DFT results

Compound  Symmetry  System  Functional  Result
Y$_2$Fe$_3$RhGe$_4$  Ibam, #72  double counting: fixed, bands: r2scan, kelvin: 600  r2SCAN+DMFT at 600 K with a fixed double counting  smaller of the magnetic-ion shares of the valence and conduction band edge states in DMFT, taken as 0 when no gap exists or a wide band sets it 0.00 %
LiInS2  I4/mcm  -  r²SCAN  average electron effective mass 0.30 m₀